| Compound | Symmetry | Functional | Remark | Result |
|---|---|---|---|---|
| 4H-SiC/Hf0.8Al0.2O1.38N0.35 interface | - | r²SCAN with hybrid band edges | a learned potential made the glass | hole injection barrier 1.08 eV |
| Co1 Pd1 Sc3 | Fmmm | r2SCAN meta-GGA | - | ρλ along the worst axis 48.8 ×10⁻¹⁶ Ω m² |